When Ca3TbAlTi3O12 in Pc is calculated with B3LYP (remark: 4f levels left out), the calculated band gap is 4.7 eV.

We ran r2SCAN+U on BrCrF6K3 in Pbam and found that its other spins edge below the valence band top is 0.05 eV and its other spins edge above the conduction band bottom is 1.49 eV.

When CoNiSn4Y2 in Pm is calculated with DFT (r2SCAN), the states at the Fermi level is 0.28 per eV per atom.

When monolayer WSe2 contacted by TiN(100) is calculated with r2SCAN+rVV10 with HSE06 band edges (remark: this method failed a lab check: a barrier's change between two contacts, against spectra), the electron barrier is 0.186 eV and the hole barrier is 1.564 eV.

We ran PBE0 on YAlO2S in P4mm and found that its onset of strong absorption (10 per μm) is 6.321 eV, its reflectance at 589 nm is 11.46 %, its refractive index at 589 nm is 2.024, its extinction coefficient at 589 nm is 0.000, its refractive index at 193 nm is 2.846 and its extinction coefficient at 193 nm is 0.238.

We ran rev-vdW-DF2 on an isolated sheet of platinum disulfide in R-3m (3 ML) and found that its surface electron affinity is 5.0 eV.

When CeI6Sc in P-31m is calculated with r2SCAN+rVV10, the calculated band gap is 0.9 eV.

We ran hybrid DFT (HSE06) on As2CsNaSi in Cmme and found that its calculated least direct gap is 2.10 eV and its calculated band gap with spin-orbit coupling is 1.44 eV.

We ran DFT (PBEsol) on Li2Na2P2Sr in R-3m and found that its lattice constant a is 4.422 Å, its lattice constant c is 25.33 Å, its density is 2.432 g/cm³ and its mean distance to the nearest neighbour is 2.751 Å.

We ran DFT (r2SCAN) on non-crystalline B15Cu53Ta16Zr16 (remark: a learned potential made the glass) and found that its density is 9.545 g/cm³ and its formation energy is -0.028 eV/atom.

We ran DFT (r2SCAN) on CuMgNi in Imma and found that its reflectance (450 nm) is 60 %, its reflectance (550 nm) is 65 %, its reflectance (633 nm) is 67 % and its reflectance (650 nm) is 67 %.

When P63/mmc Mg(0001) on F-43m ZnS(110) is calculated with r2SCAN+rVV10 (remark: this method failed a lab check: work of separation), the work of separation is 0.718 J/m².

We ran r2SCAN+rVV10 on C6H9ClINO in P21/c and found that its electrons per atom (filled shells, C 2p) is 2.8, its band centre from the valence band top (filled shells, C 2p) is -4.63 eV, its electrons per atom (filled shells, H 1s) is 0.5, its band centre from the valence band top (filled shells, H 1s) is -6.54 eV, its electrons per atom (filled shells, O 2p) is 5.0 and its band centre from the valence band top (filled shells, O 2p) is -4.38 eV.

We ran DFT (r2SCAN) on Al2FeMn in I4/mmm and found that its elastic constant (C11) is 165 GPa, its elastic constant (C12) is 119 GPa, its elastic constant (C13) is 86.8 GPa, its elastic constant (C33) is 161 GPa, its elastic constant (C44) is 112 GPa and its elastic constant (C66) is 140 GPa.

We ran DFT (r2SCAN) on HfIr2SrZr in I-4m2 and found that its plasma frequency is 3.30 eV, its rms Fermi velocity is 3.69 ×10⁵ m/s, its resistivity times mean free path is 19.0 ×10⁻¹⁶ Ω m², its lowest plasma frequency is 3.05 eV, its highest plasma frequency is 3.75 eV and its resistivity times mean free path along best axis is 14.5 ×10⁻¹⁶ Ω m².

When FeInNbRu in F-43m is calculated with HSE12s, the bulk modulus is 215 GPa.

When GaNi4Pt2 in P1 is calculated with DFT (r2SCAN), the mean Bader charge (Ni) is 0.13 e, the mean Bader charge (Pt) is -0.59 e and the mean Bader charge (Ga) is 0.65 e.

We ran HISS on CoLiNaO4Sn in P2/m and found that its volume is 11 Å³/atom.

When Sr2Pd4Sb3As in P-4m2 is calculated with DFT (r2SCAN), the resistivity times mean free path along worst axis is 53.4 ×10⁻¹⁶ Ω m².

When Sc4Zn in I4/mmm is calculated with DFT (r2SCAN), the states at the Fermi level per eV per atom of its element (Sc 3d) is 0.83 and the states at the Fermi level per eV per atom of its element (Zn 3d) is 0.014.

When Co2GeTeTi2 in I-42d is calculated with DFT (r2SCAN), the bulk modulus is 158 GPa.

When Mg3Al2Pb10S15 in P1 (close pair) is calculated with DFT (PBEsol), the shortest distance between the two Al atoms is 3.849 Å.

We ran hybrid DFT (HSE06) on the point defect Se_Zn in ordered Cd0.5Zn0.5Se in P3m1 (remark: further charges may be stable) and found that its transition level above valence band (+1/0) is 0.21 eV, its transition level below conduction band (+1/0) is 1.55 eV, its transition level above valence band (0/-2) is 1.55 eV and its transition level below conduction band (0/-2) is 0.21 eV.

We ran PET-MAD-S 1.6+D3(BJ) (machine-learned potential) on an isolated sheet of FInSe in C2/m (1 monolayer) and found that its cleavage energy is 0.3 J/m2.